Computed values

BiRhS2 (P3m1)
functional: r2SCAN+rVV10
minimum rhodium–sulfur bond distance d$_{min}$: 2.34 Å
minimum bismuth–sulfur bond distance d$_{min}$: 2.66 Å

La$_{4}$Si$_{2}$O$_{7}$Se$_{3}$ (I4$_{1}$/amd, tetragonal)
functional: r²SCAN
minimum silicon–oxygen bond distance d$_{min}$: 1.63 Å
minimum lanthanum–oxygen bond distance d$_{min}$: 2.44 Å
minimum lanthanum–selenium bond distance d$_{min}$: 2.99 Å

delafossite silver indium oxide
functional: r²SCAN
minimum silver–oxygen bond distance d$_{min}$: 2.08 Å
minimum indium–oxygen bond distance d$_{min}$: 2.18 Å

GaV$_{2}$Cl$_{6}$ (C2/m, monoclinic)
functional: r2SCAN+U+rVV10
minimum vanadium–chlorine bond distance d$_{min}$: 2.43 Å
minimum gallium–chlorine bond distance d$_{min}$: 2.62 Å

BaUS3 (Imma)
functional: r2SCAN+rVV10
minimum uranium–sulfur bond distance d$_{min}$: 2.68 Å
minimum barium–sulfur bond distance d$_{min}$: 3.14 Å

CsSi2P3 (C2/c)
functional: r²SCAN
minimum silicon–phosphorus bond distance d$_{min}$: 2.24 Å
shortest Cs–Cs distance: 3.63 Å

Mn$_{2}$Co (C2/m, monoclinic)
functional: r²SCAN
shortest Co–Co distance: 2.50 Å
minimum manganese–cobalt bond distance d$_{min}$: 2.50 Å

In$_{2}$NbCl$_{6}$ (P2$_{1}$/c, monoclinic)
functional: r2SCAN+rVV10
minimum niobium–chlorine bond distance d$_{min}$: 2.38 Å
minimum indium–chlorine bond distance d$_{min}$: 3.13 Å

Mg$_{4}$Ag (I4/m, tetragonal)
functional: r²SCAN
minimum magnesium–silver bond distance d$_{min}$: 2.84 Å

Sr$_{4}$Y$_{2}$Cu$_{4}$Fe$_{2}$O$_{15}$ (Fmmm, orthorhombic)
functional: r2SCAN+U
minimum iron–oxygen bond distance d$_{min}$: 1.81 Å
minimum copper–oxygen bond distance d$_{min}$: 1.93 Å
minimum yttrium–oxygen bond distance d$_{min}$: 2.33 Å
minimum strontium–oxygen bond distance d$_{min}$: 2.59 Å

Sr$_{2}$Ag(PO$_{4}$)$_{2}$ (C2/m, monoclinic)
functional: r²SCAN
minimum phosphorus–oxygen bond distance d$_{min}$: 1.52 Å
minimum silver–oxygen bond distance d$_{min}$: 2.12 Å
minimum strontium–oxygen bond distance d$_{min}$: 2.53 Å

MgAg$_{3}$Ga$_{3}$ (R$\bar{3}$, rhombohedral)
functional: r²SCAN
minimum silver–gallium bond distance d$_{min}$: 2.56 Å
minimum magnesium–silver bond distance d$_{min}$: 2.74 Å

Li2Ni2PdO6 (C2/m)
functional: r2SCAN+U
minimum nickel–oxygen bond distance d$_{min}$: 1.87 Å
minimum palladium–oxygen bond distance d$_{min}$: 2.00 Å
minimum lithium–oxygen bond distance d$_{min}$: 2.04 Å

Ra2Ag5AmS6 (C2/m)
functional: r²SCAN
minimum silver–sulfur bond distance d$_{min}$: 2.40 Å
minimum americium–sulfur bond distance d$_{min}$: 2.83 Å
minimum radium–sulfur bond distance d$_{min}$: 3.26 Å

Mg$_{3}$Ga$_{6}$Al (Immm, orthorhombic)
functional: r²SCAN
minimum gallium–aluminum bond distance d$_{min}$: 2.63 Å
shortest Ga–Ga distance: 2.70 Å
minimum magnesium–gallium bond distance d$_{min}$: 2.83 Å

MgCrV(PO$_{4}$)$_{2}$F$_{2}$ (P$\bar{1}$, triclinic)
functional: r2SCAN+U
minimum phosphorus–oxygen bond distance d$_{min}$: 1.51 Å
minimum chromium–fluorine bond distance d$_{min}$: 1.96 Å
minimum vanadium–oxygen bond distance d$_{min}$: 1.96 Å
minimum magnesium–oxygen bond distance d$_{min}$: 2.02 Å

LaPuH$_{2}$Cl$_{4}$ (P$\bar{6}$m2, hexagonal)
functional: r2SCAN+rVV10
minimum lanthanum–hydrogen bond distance d$_{min}$: 2.29 Å
minimum plutonium–hydrogen bond distance d$_{min}$: 2.29 Å
minimum plutonium–chlorine bond distance d$_{min}$: 2.87 Å
minimum lanthanum–chlorine bond distance d$_{min}$: 2.91 Å

CaEu2NbO6 (P21/c)
functional: r²SCAN
minimum niobium–oxygen bond distance d$_{min}$: 1.99 Å
minimum calcium–oxygen bond distance d$_{min}$: 2.29 Å
minimum europium–oxygen bond distance d$_{min}$: 2.35 Å

RbSn2BrCl4 (I4/mcm)
functional: r2SCAN+rVV10
minimum tin–chlorine bond distance d$_{min}$: 2.58 Å
minimum tin–bromine bond distance d$_{min}$: 3.02 Å
minimum rubidium–chlorine bond distance d$_{min}$: 3.46 Å

thorium sesquisulfide (Pnma, orthorhombic)
functional: r²SCAN
minimum thorium–sulfur bond distance d$_{min}$: 2.86 Å

SrPb (Cmcm)
functional: r²SCAN
shortest Pb–Pb distance: 3.12 Å
minimum strontium–lead bond distance d$_{min}$: 3.47 Å

Rh$_{2}$Sb (Fm$\bar{3}$m, cubic)
functional: r²SCAN
minimum rhodium–antimony bond distance d$_{min}$: 2.60 Å

SrLaAgTe3 (Cmcm)
functional: r2SCAN+rVV10
minimum silver–tellurium bond distance d$_{min}$: 2.80 Å
minimum lanthanum–tellurium bond distance d$_{min}$: 3.22 Å
minimum strontium–tellurium bond distance d$_{min}$: 3.34 Å

Cs2TlBi (P21/m)
functional: r2SCAN+rVV10
minimum thallium–bismuth bond distance d$_{min}$: 3.07 Å
minimum cesium–thallium bond distance d$_{min}$: 3.90 Å

Ba2InZrTe5 (Cmc21)
functional: r2SCAN+rVV10
minimum indium–tellurium bond distance d$_{min}$: 2.73 Å
minimum zirconium–tellurium bond distance d$_{min}$: 2.85 Å
minimum barium–tellurium bond distance d$_{min}$: 3.45 Å

BaCr(AsO$_{4}$)$_{2}$ (C2/m, monoclinic)
functional: r2SCAN+U
minimum arsenic–oxygen bond distance d$_{min}$: 1.66 Å
minimum chromium–oxygen bond distance d$_{min}$: 1.84 Å
minimum barium–oxygen bond distance d$_{min}$: 2.74 Å

BaMgAuAl$_{2}$ (Imm2, orthorhombic)
functional: r²SCAN
minimum gold–aluminum bond distance d$_{min}$: 2.64 Å
minimum magnesium–gold bond distance d$_{min}$: 2.71 Å
minimum barium–aluminum bond distance d$_{min}$: 3.51 Å

BaPdV2O8 (P-3)
functional: r²SCAN
minimum vanadium–oxygen bond distance d$_{min}$: 1.65 Å
minimum palladium–oxygen bond distance d$_{min}$: 1.97 Å
minimum barium–oxygen bond distance d$_{min}$: 2.94 Å

Sr3Cu3(PO4)4 (P21/c)
functional: r2SCAN+U
minimum phosphorus–oxygen bond distance d$_{min}$: 1.52 Å
minimum copper–oxygen bond distance d$_{min}$: 1.91 Å
minimum strontium–oxygen bond distance d$_{min}$: 2.45 Å

FeAuBr$_{3}$Cl (P1, triclinic)
functional: r2SCAN+U+rVV10
minimum iron–chlorine bond distance d$_{min}$: 2.18 Å
minimum iron–bromine bond distance d$_{min}$: 2.32 Å
minimum gold–bromine bond distance d$_{min}$: 2.43 Å

LiY$_{2}$MoO$_{6}$ (P2$_{1}$/c, monoclinic)
functional: r2SCAN+U
minimum molybdenum–oxygen bond distance d$_{min}$: 1.92 Å
minimum lithium–oxygen bond distance d$_{min}$: 2.09 Å
minimum yttrium–oxygen bond distance d$_{min}$: 2.22 Å

CsGa(SeO$_{3}$)$_{2}$ (C2/m, monoclinic)
functional: r²SCAN
minimum selenium–oxygen bond distance d$_{min}$: 1.70 Å
minimum gallium–oxygen bond distance d$_{min}$: 1.95 Å
minimum cesium–oxygen bond distance d$_{min}$: 3.06 Å